| Compound | Space group | Case | Theory | Remark | Result | measured |
|---|---|---|---|---|---|---|
| Cu3Ba2O6 | Fmmm, no. 69 | - | DFT (r2SCAN) | - | mean Bader charge (Ba) 1.62 e; mean Bader charge (Cu) 1.11 e; mean Bader charge (O) -1.09 e | - |
| amorphous Zn38Sn37In25 oxide | - | - | r²SCAN+rVV10 | a learned potential made the glass; this method failed its lab check; its conductivities tend to be low | Allen-Feldman thermal conductivity (600 K) 0.894 W/(m K) | - |
| Co7Nb2 | Fmmm, no. 69 | - | DFT (r2SCAN) | - | density 9.03 g/cm³ | - |
| SrBaSiO4 | P212121, no. 19 | - | DFT (r2SCAN) | - | strongest Raman line 833 cm-1; strongest Raman line percent of area 30; strongest Raman line efficiency 37 ×10⁻⁹ per cm per sr; total Raman efficiency 120 ×10⁻⁹ per cm per sr; mean electronic permittivity 3.24 | - |
| PtTiSi | Pnma, no. 62 | - | DFT (r2SCAN) | - | highest mode slope 3.7 cm-1/GPa; highest mode Gruneisen parameter 1.67; least Gruneisen parameter of modes from 50 cm-1 1.46; bulk modulus 203 GPa | - |
| In5MoZr6 | P2/m, no. 10 | - | DFT (r2SCAN) | - | permittivity at 633 nm (ε1) 4.0; permittivity at 633 nm (ε2) 24 | - |
| zinc selenide (ZnSe) | R3m, no. 160 | - | DFT (r2SCAN) | - | bulk over shear modulus 2.17; longitudinal sound speed 4.46 km/s; transverse sound speed 2.38 km/s; mean sound speed 2.66 km/s; Debye temperature 280 K; minimum lattice thermal conductivity 0.64 W/(m K) | ZnSe (F-43m): longitudinal speed of sound = 4.37 km/s, transverse speed of sound = 2.46 km/s, Debye temperature = 270 K (calorimetric, T to 0 limit, from fit to heat capacity data) |
| Pd6Ni3Te | C2/m, no. 12 | double counting: fixed, bands: r2scan, kelvin: 600 | r²SCAN+DMFT at 600 K with a fixed double counting | - | magnetic ions' share of the states at the poorer edge of the gap by DMFT, taken as 0 if there is no gap or a wide band sets it 0.00 % | - |
| Pd8B2As | C2/m, no. 12 | - | DFT (r2SCAN) | - | states at the Fermi level 0.39 per eV per atom | - |
| IrRh4Ti | Cmmm, no. 65 | - | DFT (r2SCAN) | - | resistivity times mean free path along worst axis 10.8 ×10⁻¹⁶ Ω m² | - |
| Rb2SrBe2H8 | R-3m | - | r²SCAN+rVV10 | - | computed least direct gap 4.97 eV | - |
| C21H14BrClN2 | P-1 | Br vacancy, in equilibrium with the phases into which the crystal would decompose | r²SCAN+rVV10 with HSE06 band edges | further charges may be stable | formation energy with Fermi level at valence band top (charge 0) 1.17 eV; formation energy with Fermi level at valence band top (charge -1) 4.34 eV | - |
| Pu3PaTl3Se8 | R-3m, no. 166 | - | r²SCAN+rVV10 shifted to the HSE06 gap | - | refractive index at 589 nm (across c) 2.79; refractive index at 589 nm (along c) 2.50 | - |
| Ga6N3P2As | Pm | - | DFT (r2SCAN) | - | density of states within about 0.4 eV of the Fermi level 0.025 states/eV per atom | - |
| hexagonal La2O3 | P-3m1 | +1.2% shear strain between [0001] and [1-100] | DD-PBE0 | - | computed smallest direct gap 5.824 eV | La2O3 (C-form, Ia-3): optical gap = 5.6 eV (film, onset of strong absorption, UV absorption edge) |
| SrMg3Ga2 | C2/m | - | DFT (r2SCAN) | - | nearest neighbours (Ga–Ga) 2.44 Å; nearest neighbours (Mg–Ga) 2.73 Å; nearest neighbours (Sr–Ga) 3.41 Å | - |
| Mn5Ti6Si(011) surface | Pmmn, no. 59 | outermost layer Si, subsurface 2 Ti | DFT (r2SCAN) | - | outer atoms move out from slab middle (Si) -0.18 Å | - |
| ScAgBaTe3 | P21/m, no. 11 | at T = 300 K | r²SCAN+rVV10 | - | lattice thermal conductivity within one 100 nm grain (a) 0.75 W/(m K); lattice thermal conductivity within one 100 nm grain (b) 1.6 W/(m K); lattice thermal conductivity within one 100 nm grain (c) 0.66 W/(m K) | - |
| Zn5Au2Sr | Immm, no. 71 | - | DFT (r2SCAN) | - | width of hyperbolic range 0.00 eV; mean interband ε2 from 800 to 2500 nm 42 | - |
| Sc2GeS | I41/amd, no. 141 | - | hybrid DFT (HSE06) | - | formation energy -1.49 eV/atom | - |
| OsRbF6 | R-3m, no. 166 | - | SevenNet-l3i5 (machine-learned potential) | - | lowest optical phonon at the zone centre (negative if imaginary) -25.34 cm⁻¹ | - |
| Y3AlS6 | Cmc21 | - | r²SCAN shifted to the HSE06 gap | - | refractive index at long wavelengths 2.36; electronic permittivity 5.58; refractive index at 589 nm 2.48; birefringence at long wavelengths 0.045; birefringence at 589 nm 0.056; Abbe number 16 | - |
| indium monosulfide (InS) | R3m, no. 160 | O_S center, at (0, 0, 0.5) on Wyckoff site 3a, growth optimized to form this defect | r²SCAN+rVV10 with HSE06 band edges | - | formation energy with Fermi level at valence band top (charge 0) 0.75 eV; formation energy with Fermi level at valence band top (charge -1) 2.95 eV | - |
| Sc10TaGe5 | Amm2 | far pair | DFT (LDA) | doubtful: it includes the strain energy of another functional's geometry | interaction energy of the pair (negative for attraction) 0.082 eV | - |